Q: What does r2SCAN give for tetragonal Ta5Sr2O9 (P4/mmm)?
A: The signed spin polarisation of the current (majority +, minority −) is 0.00 %, the minimum plasma frequency over all directions is 1.12 eV, the maximum plasma frequency over all directions is 3.81 eV, the ρλ product is 30.7 10⁻¹⁶ Ω m², the product of bulk resistivity and mean free path along the most favourable axis is 21.5 10⁻¹⁶ Ω m² and the ρλ along the worst axis is 211.7 10⁻¹⁶ Ω m².

Q: What does r2SCAN give for rhombohedral Be3Ni4Si (R-3m)?
A: The signed spin polarisation of the current (majority +, minority −) is 0.00 %, the minimum plasma frequency over all directions is 5.36 eV, the maximum plasma frequency over all directions is 6.10 eV, the ρλ product is 7.5 10⁻¹⁶ Ω m², the product of bulk resistivity and mean free path along the most favourable axis is 7.1 10⁻¹⁶ Ω m² and the ρλ along the worst axis is 8.4 10⁻¹⁶ Ω m².

Task: estimate the r2SCAN result for tetragonal Ta3Sr4O10 (I4/mmm).
Answer: signed spin polarisation of the current (majority +, minority −) 0.00 %, minimum plasma frequency over all directions 1.75 eV, maximum plasma frequency over all directions 4.40 eV, ρλ product 21.1 10⁻¹⁶ Ω m², product of bulk resistivity and mean free path along the most favourable axis 16.1 10⁻¹⁶ Ω m² and ρλ along the worst axis 56.0 10⁻¹⁶ Ω m²

Q: What does r2SCAN give for tetragonal Al3Ti2 (P4/m)?
A: The signed spin polarisation of the current (majority +, minority −) is 0.00 %, the minimum plasma frequency over all directions is 3.06 eV, the maximum plasma frequency over all directions is 3.42 eV, the ρλ product is 16.0 10⁻¹⁶ Ω m², the product of bulk resistivity and mean free path along the most favourable axis is 15.7 10⁻¹⁶ Ω m² and the ρλ along the worst axis is 16.1 10⁻¹⁶ Ω m².